First-principles data

| crystal | space group | theory | remark | formation enthalpy [eV per atom] |
|---|---|---|---|---|
| LaRuSi3 | I4mm | DFT (LDA) | doubtful: it includes the strain energy of another functional's geometry | -0.7 |
| Zr2Ru5ZnSi2 | P4/mbm, no. 127 | DFT-r2SCAN | - | -0.6 |
| RbK4I4Br | I4/m, no. 87 | r²SCAN+rVV10 | - | -1.7 |
| Ti2GeO6 | P42/mnm, no. 136 | r²SCAN+U | - | -2.8 |
| ScMoN2 | R-3m, no. 166 | vdW-DF-cx | doubtful: it includes the strain energy of another functional's geometry | -1.6 |
| Pb3Mn2V2SiO12 | I41/acd | r²SCAN+U | - | -2.2 |
| Ba4InGa3 | Pmm2 | DFT-r2SCAN | - | -0.5 |
| PdPtCuIn | Pmmm | DFT-r2SCAN | - | -0.4 |
| SrNi4Sn2 | I4/mcm, no. 140 | DFT-PBEsol | - | -0.4 |
| Ga3Al3N2As4 | P3m1 | MACE-MPA-0 (machine-learned potential) | - | -0.3 |
| Ba2YNbO6 | C2/m | DFT-r2SCAN | - | -3.4 |
| Rb2Mg2H4ClF | I4/mmm, no. 139 | DFT (LDA) | - | -1.0 |